First-principles data

## AlB4P4N (R3m)
r2SCAN results
cell volume V (hexagonal axes, 30 atoms): 348.3 Å³
volume per atom: 11.61 Å³

## CuPt-ordered InGaSb2
revPBE+D3(BJ) results
unit cell volume (hexagonal axes): 384.8 Å³
number of formula units Z: 3
volume per atom: 32.06 Å³

## bytízite (Cu3SbSe3)
r2SCAN-L results
volume of the conventional unit cell (28 atoms): 591.6 Å³

## SmAsTe (Pnma)
r2SCAN results
unit-cell volume (Z = 4): 319.2 Å³